Computed values

Task: estimate the r²SCAN result for Y3NbPd12 (P4/mmm, No. 123).
Answer: enthalpy of formation -0.78 eV per atom

Q: What does r2SCAN+rVV10 give for LuOAt (P4/nmm)?
A: The average Bader volume of Lu is 13.4 Å³, the average Bader volume of O is 12.5 Å³ and the average Bader volume of At is 45.3 Å³.